DFT (r2SCAN) predicts that Cr₈ZnCu₃Se₁₆ (R3m) (T = 300 K) has a third-order force as a percentage of the second-order force for classical thermal displacements of 19, a four-phonon share of heat-carrying phonon scattering in per cent of 6 and a percentage of κ_lat carried by phonon coherences of 3. DFT (r2SCAN) gives Be₂TeS (I4̄2d) (T = 600 K) a third-order force as a percentage of the second-order force for classical thermal displacements of 23, a four-phonon share of heat-carrying phonon scattering in per cent of 8 and a percentage of κ_lat carried by phonon coherences of 1. DFT (r2SCAN) predicts that MgSiAsP (I2₁2₁2₁) (T = 600 K) has a third-order force as a percentage of the second-order force for classical thermal displacements of 24, a four-phonon share of heat-carrying phonon scattering in per cent of 14 and a percentage of κ_lat carried by phonon coherences of 2. DFT (r2SCAN) gives BaTe₃O₇ (P2₁/c) (T = 300 K) a third-order force as a percentage of the second-order force for classical thermal displacements of 15, a four-phonon share of heat-carrying phonon scattering in per cent of 9 and a percentage of κ_lat carried by phonon coherences of 41. r²SCAN+rVV10 gives Hg₂OI (C2/c) (T = 300 K) a third-order force as a percentage of the second-order force for classical thermal displacements of 22, a four-phonon share of heat-carrying phonon scattering in per cent of 17 and a percentage of κ_lat carried by phonon coherences of 26. r²SCAN+U gives IrScFeO₆ (P3̄1c) (T = 300 K) a third-order force as a percentage of the second-order force for classical thermal displacements of 15, a four-phonon share of heat-carrying phonon scattering in per cent of 4 and a percentage of κ_lat carried by phonon coherences of 7. DFT (r2SCAN) predicts that VLa₄OSe₆ (P6₃mc) (T = 300 K) has a third-order force as a percentage of the second-order force for classical thermal displacements of 17, a four-phonon share of heat-carrying phonon scattering in per cent of 21 and a percentage of κ_lat carried by phonon coherences of 26. r²SCAN+rVV10 predicts that NdKGeS₄ (P2₁) (T = 600 K) has a third-order force as a percentage of the second-order force for classical thermal displacements of 26, a four-phonon share of heat-carrying phonon scattering in per cent of 19 and a percentage of κ_lat carried by phonon coherences of 33. r²SCAN+rVV10 gives SnGa₄Ba₄Se₁₂ (P4̄2₁c) (T = 600 K) a third-order force as a percentage of the second-order force for classical thermal displacements of 27, a four-phonon share of heat-carrying phonon scattering in per cent of 17 and a percentage of κ_lat carried by phonon coherences of 40. DFT (r2SCAN) gives γ-CuTi (P4/nmm) (T = 600 K) a third-order force as a percentage of the second-order force for classical thermal displacements of 19, a four-phonon share of heat-carrying phonon scattering in per cent of 16 and a percentage of κ_lat carried by phonon coherences of 4. DFT (r2SCAN) gives NiSi₃P₄ (I4̄2m) (T = 600 K) a third-order force as a percentage of the second-order force for classical thermal displacements of 22, a four-phonon share of heat-carrying phonon scattering in per cent of 10 and a percentage of κ_lat carried by phonon coherences of 1. r²SCAN+U gives corkite (PbFe₃PO₁₄SH₆) (T = 300 K) a third-order force as a percentage of the second-order force for classical thermal displacements of 15.